Computed values

Formula; Symmetry; Theory; Result
MnNi₂; P-3m1; PET-OMat-S (machine-learned potential); conventional cell volume (3 atoms) 32.26 Å³
KEuHfNbO₆; F-43m; PBEsol; unit cell volume (Z = 4) 528.7 Å³
Ti5Bi; P21/m; r2SCAN+rVV10; "volume of the unit cell (Z = 2) 219.8 Å³; volume per atom 18.32 Å³"
HfPd₆Zn; P4/mmm; HISS; "cell volume (Z = 1) 122.2 Å³; volume per atom 15.28 Å³"
K₆B₂AsP₃; P1; PBEsol; "cell volume V (12 atoms) 343.5 Å³; volume per atom 28.62 Å³"
Lu(CN₂)Cl; Fmmm; PBE; cell volume (Z = 8) 802.8 Å³
YbCd₂P₂; P-3m1; r2SCAN; volume of the conventional unit cell (Z = 1) 109.1 Å³
OsPdP; F-43m; r2SCAN; conventional cell volume (Z = 4) 173.1 Å³